Calculated properties

Formula; Space group; Theory; Result
Pd2AlBi; No. 123; r²SCAN; "main component Vzz of the EFG tensor at Pd -1.79 ×10²¹ V/m²; Pd quadrupolar asymmetry parameter ηQ 0.00; modulus of the palladium nuclear quadrupole coupling e²Qq/h 28.6 MHz; highest nuclear quadrupole resonance frequency of palladium 8.58 MHz; main component Vzz of the EFG tensor at Al 0.94 ×10²¹ V/m²; Al quadrupolar asymmetry parameter ηQ 0.00"
RbSrSbCl6; P312; r2SCAN+rVV10; "main component Vzz of the EFG tensor at Rb 0.37 ×10²¹ V/m²; Rb quadrupolar asymmetry parameter ηQ 0.00; modulus of the rubidium nuclear quadrupole coupling e²Qq/h 1.19 MHz; highest nuclear quadrupole resonance frequency of rubidium 0.597 MHz; main component Vzz of the EFG tensor at Sr 2.44 ×10²¹ V/m²; Sr quadrupolar asymmetry parameter ηQ 0.00"
TiPt; No. 62; r²SCAN; "main component Vzz of the EFG tensor at Ti -3.42 ×10²¹ V/m²; Ti quadrupolar asymmetry parameter ηQ 0.96; modulus of the titanium nuclear quadrupole coupling e²Qq/h 20.4 MHz; highest nuclear quadrupole resonance frequency of titanium 3.94 MHz"
TlRhMo2O8; No. 164; r²SCAN; "main component Vzz of the EFG tensor at Tl -9.47 ×10²¹ V/m²; Tl quadrupolar asymmetry parameter ηQ 0.00; main component Vzz of the EFG tensor at Rh -0.81 ×10²¹ V/m²; Rh quadrupolar asymmetry parameter ηQ 0.00; main component Vzz of the EFG tensor at Mo 0.92 ×10²¹ V/m²; Mo quadrupolar asymmetry parameter ηQ 0.00"
NbSnSb; No. 70; r²SCAN; "main component Vzz of the EFG tensor at Nb -7.61 ×10²¹ V/m²; Nb quadrupolar asymmetry parameter ηQ 0.65; modulus of the niobium nuclear quadrupole coupling e²Qq/h 58.9 MHz; highest nuclear quadrupole resonance frequency of niobium 9.47 MHz; main component Vzz of the EFG tensor at Sn -24.3 ×10²¹ V/m²; Sn quadrupolar asymmetry parameter ηQ 0.36"
YInBi; No. 139; r2SCAN+rVV10; "main component Vzz of the EFG tensor at Bi 19.7 ×10²¹ V/m²; Bi quadrupolar asymmetry parameter ηQ 0.00; modulus of the bismuth nuclear quadrupole coupling e²Qq/h 201 MHz; highest nuclear quadrupole resonance frequency of bismuth 33.4 MHz"
KMnVCl6; No. 149; r2SCAN+U+rVV10; "main component Vzz of the EFG tensor at K -1.23 ×10²¹ V/m²; K quadrupolar asymmetry parameter ηQ 0.00; modulus of the potassium nuclear quadrupole coupling e²Qq/h 1.80 MHz; highest nuclear quadrupole resonance frequency of potassium 0.899 MHz; main component Vzz of the EFG tensor at Mn 0.80 ×10²¹ V/m²; Mn quadrupolar asymmetry parameter ηQ 0.00"
FeRhPd2; No. 59; r²SCAN; "main component Vzz of the EFG tensor at Fe 1.01 ×10²¹ V/m²; Fe quadrupolar asymmetry parameter ηQ 0.31; main component Vzz of the EFG tensor at Rh -3.29 ×10²¹ V/m²; Rh quadrupolar asymmetry parameter ηQ 0.46; main component Vzz of the EFG tensor at Pd 1.48 ×10²¹ V/m²; Pd quadrupolar asymmetry parameter ηQ 0.07"
Ti6TaSn; No. 38; r²SCAN; "main component Vzz of the EFG tensor at Ta 10.8 ×10²¹ V/m²; Ta quadrupolar asymmetry parameter ηQ 0.10; modulus of the tantalum nuclear quadrupole coupling e²Qq/h 832 MHz; highest nuclear quadrupole resonance frequency of tantalum 178 MHz; main component Vzz of the EFG tensor at Sn -1.34 ×10²¹ V/m²; Sn quadrupolar asymmetry parameter ηQ 0.93"
Sr3SnBi4; No. 31; r2SCAN+rVV10; "main component Vzz of the EFG tensor at Sn 6.40 ×10²¹ V/m²; Sn quadrupolar asymmetry parameter ηQ 0.07"
Y2Ru2Zn; No. 15; r²SCAN; "main component Vzz of the EFG tensor at Zn -6.43 ×10²¹ V/m²; Zn quadrupolar asymmetry parameter ηQ 0.42; modulus of the zinc nuclear quadrupole coupling e²Qq/h 19.0 MHz; highest nuclear quadrupole resonance frequency of zinc 5.51 MHz"
Ti4GeAs7; No. 6; r²SCAN; "main component Vzz of the EFG tensor at Ge -16.5 ×10²¹ V/m²; Ge quadrupolar asymmetry parameter ηQ 0.02; modulus of the germanium nuclear quadrupole coupling e²Qq/h 78.1 MHz; highest nuclear quadrupole resonance frequency of germanium 13.0 MHz"